Computed values

C15 TaCr2, uniaxial [111] strain of +2%, laterally clamped / HSE06 hybrid DFT (remark: without LO-TO splitting) / top zone-centre optical mode 401 1/cm
CaPdCuGa2 (I-4m2), under an applied pressure of 10 GPa / HSE06 hybrid DFT / near-Fermi-level density of states (DOS, window half-width ≈ 0.2 eV) 0.387 states/eV per atom
V6O5F19 (Cm) / r2SCAN+U+rVV10 / electron effective mass along [101] 3.3 m_0
cesium azide (110) [I4/mcm] covered by tungsten mononitride (10-10) [P-6m2] / r2SCAN+rVV10 with HSE06 band edges (remark: this method failed a lab check: a barrier's change between two metals on one substrate) / n-SBH 4.85 eV / p-SBH 0.55 eV
podlesnoite (BaCa2(CO3)2F2), antisite F on the O sublattice (F_O), Wyckoff site 16h, x = 0.2, y = 0.16, z = 0.13 / r2SCAN with HSE06 band edges / zero-phonon line energy E_ZPL for capture of a hole by the defect with charge -1 3.41 eV / classical hole capture barrier from the configuration coordinate diagram (initial charge -1) 0.09 eV
amorphous Si0.736B0.207C0.057:H (13 at.% H, 2.414 g/cc) / r2SCAN+rVV10 (remark: a learned potential made the glass) / elastic modulus 126 GPa / CN_avg 4.21 / average bond distance 2.174 Å / formation energy 0.292 eV/atom / mean normal stress (positive in compression) 3.0 GPa
half-Heusler LaPdBi / r2SCAN+rVV10 with HSE06 band edges / p-type pinning energy E_pin(p) − E_VBM -1.14 eV / n-type doping limit (E_CBM − EF) -0.94 eV
Mg2LaCu (F-43m) / DFT (PBEsol) / elastic modulus C44 25.06 GPa / Poisson's ratio (Hill) 0.307 / longitudinal sound speed in the polycrystalline material 4.133 km s⁻¹ / speed of sound (shear waves, polycrystal) 2.182 km s⁻¹ / θD from the mean sound velocity 259.1 K
SnP3O9 (P312), electrons in the conduction band / HSE06 with spin–orbit coupling / maximum PF/τ at 300 K 3.9 ×10¹⁰ W/(m K² s) / maximum PF/τ at 600 K 7.0 ×10¹⁰ W/(m K² s) / maximum PF/τ at 900 K 7.5 ×10¹⁰ W/(m K² s)
YCuC (C2/m) / r2SCAN meta-GGA / colour parameter L* 74 / CIELAB a* 2 / b* (CIELAB color) 2 / metric chroma C*ab 3
Na2PdH2 (I4/mmm) / phonons alone in r2SCAN, at 300 K / r2SCAN electron mean free path at 300 K, including any spin-orbit correction 28.6 nm / phonon contribution to the electrical resistivity at 300 K at the r2SCAN level, with any spin-orbit coupling (SOC) correction included 36.32 μΩ cm
BaMg6Ga4 (P-6m2) / r2SCAN meta-GGA / average Bader volume of Ba 30.0 Å³ / average Bader volume of Mg 8.3 Å³ / average Bader volume of Ga 41.0 Å³
Sc2InP (R-3m) / MACE-MPA-0 (machine-learned potential) / E_f -1.0 eV/atom
Cs2Ga6Ge3S14 (P-3m1) / r2SCAN with spin–orbit coupling / magnitude of the valence-band spin splitting 0.00 meV / spin-splitting coefficient αVB 0.00 eV Å / spin-splitting energy ΔE (CB) 0.00 meV / conduction band spin splitting parameter αc 0.00 eV Å
SiTe (Cmc21) / r2SCAN+rVV10 / conduction-band effective mass along c 0.16 m_0 / me* along b 0.32 m_0 / electron effective mass along the a axis 0.40 m_0
ordered Cd0.5Hg0.5S0.5Te0.5 (I212121), Al on the Hg site (Al_Hg), 1 out of 8 / HSE06 hybrid DFT (remark: doubtful: it includes the strain energy of another functional's geometry) / substitution energy E_sub -0.6 eV
C18H14N8 (P-1) / r2SCAN+rVV10 / calculated Eg 3.4 eV
Cu2GeTeSe2 (Imm2) / r2SCAN meta-GGA / Cu 3d electron count per atom (filled states) 9.8 / normalized first moment of the occupied Cu 3d projected density of states about EF -2.41 eV / Ge 4s electron count per atom (filled states) 1.4 / normalized first moment of the occupied Ge 4s projected density of states about EF -10.02 eV / Ge 4p electron count per atom (filled states) 2.3 / Te 5s electron count per atom (filled states) 1.8
yttrium borate (100) [Cmcm] on cobalt triantimonide (110) [Im-3] / r2SCAN+rVV10 / closest atomic contact across the interface 1.96 Å
BaLaF5 (P63/mmc) / r2SCAN+U / crystallographic density Dx 5.46 g/cc / E_hull (compound itself excluded from the hull) 77 meV per atom
Ba2ZnHfS5 (Cmc21), electrons / r2SCAN with spin–orbit coupling / 900 K Seebeck coefficient when doped to 1e+18 carriers per cubic centimeter -606 μV K⁻¹ / 900 K Seebeck coefficient when doped to 1e+19 carriers per cubic centimeter -409 μV K⁻¹ / 900 K Seebeck coefficient when doped to 1e+20 carriers per cubic centimeter -215 μV K⁻¹ / 900 K Seebeck coefficient when doped to 1e+21 carriers per cubic centimeter -53 μV K⁻¹
1T-VS2 (P-3m1), Al substituting for V, 25% Al / PBEsol+DMFT / largest long-lived d-shell local moment in the paramagnetic state 0.478 μB / instantaneous d-shell moment (maximum over sites) 1.810 μB
KNiRuCl6 (P312) / HSE06 hybrid DFT / calculated direct gap Eg^dir 2.11 eV
MgHfRuAu (F-43m) / DFT-LDA / E_f -0.4 eV/atom
La2In5Ga (Amm2) / r2SCAN meta-GGA / interband ε2 at 3 eV 13 / interband ε2 at 5 eV 7.0
RbCeVO5 (C2/c) / HSE06 hybrid DFT / calculated Eg 3.9 eV
Al5N2As3 (R3m), at 3 GPa / DFT (PBEsol) / lowest zone-center optical phonon frequency (negative if imaginary) 39.04 1/cm
bismuth tantalate (010) [Pnna] covered by silver(111) [Fm-3m] / r2SCAN+rVV10 with HSE06 band edges (remark: this method failed a lab check: a barrier's change between two metals on one substrate) / n-SBH 1.82 eV / p-SBH 2.40 eV
Hf2CrN (Immm), on the lattice of Hf2TiN / PBEsol+SOC / near-Fermi-level density of states (DOS, window half-width ≈ 0.2 eV) 0.766 states/eV per atom / largest local spin magnetic moment μ_spin 1.975 μB / magnitude of the largest atomic orbital magnetic moment 0.029 μB
Ba2PbPuO6 (Fm-3m) / r2SCAN+U / abs(m_spin) on Pu (SOC) 3.32 μB / net spin magnetic moment including spin–orbit interaction 3.83 μB per formula unit
Pb2UF8 (I4/mmm) / r2SCAN+U shifted to the HSE06 gap / n(E ⊥ c) at 589 nm 1.65 / refractive index at 589 nm for light polarized along c 1.66
TiMoSe2Te2 (P3m1), +1.6% isotropic strain within the (0001) plane / rev-vdW-DF2 (remark: doubtful: the average over energy may be far from the value at the Fermi level itself, and can even change the other way) / near-Fermi-level density of states (DOS, window half-width ≈ 0.2 eV) 0.346 states/eV per atom